Within DFT (PBEsol), Na4GaICl4 (C2/m) is found to have a S-wave velocity of the polycrystalline material of 2.011 km/s and an elastic-constant Debye temperature TD of 228.2 K. Nb2Si (I4/mcm) was studied in DFT (r2SCAN), where its plasma frequency equals 3.3 eV, its rms Fermi velocity √⟨v_F²⟩ equals 0.34 ×10⁶ m/s, its total density of states at EF (spin up + spin down) equals 0.58 per eV per atom, its electron–phonon mass-enhancement parameter λ equals 0.40, its transport e-ph coupling strength (λtr) equals 0.43 and its λtr-weighted median phonon energy equals 19 meV. Ca6AlSi2 (Immm) was studied in DFT (r2SCAN), where its number of electrons in occupied 3p states per Al atom equals 3.5, its centroid of the occupied Al 3p PDOS (EF = 0) equals -0.88 eV, its number of electrons in occupied 3p states per Si atom equals 4.0 and its centroid of the occupied Si 3p PDOS (EF = 0) equals -1.69 eV. Within r²SCAN+rVV10, Ca2CeBr6 (C2/m) is found to have a NN Ca–Br separation of 2.87 angstrom and a NN Ce–Br separation of 3.05 angstrom. TlIn2O3(OH)3 (Pmn21) was studied in HSE06+D3, where its E_form equals -1.27 eV/atom. The Te self-interstitial in BaGeTeO6 (P312) was studied in r²SCAN with HSE06 band edges, where its number of unpaired electrons in the +4 charge state equals 0.00, its number of unpaired electrons in the +3 charge state equals 1, its number of unpaired electrons in the +2 charge state equals 0.00, its number of unpaired electrons in the +1 charge state equals 1 and its number of unpaired electrons in the 0 charge state equals 0.00. orthorhombic YMnO3 (Pnma) was studied in r²SCAN+U, where its hole mass along the b-axis equals 1.9 m_e, its effective mass of holes in the a direction equals 2.6 m_e and its effective mass of holes in the c direction equals 4.4 m_e. Within r²SCAN+U, Na2CaWF8 (Pmmm) is found to have a μ0M of 0.16 T.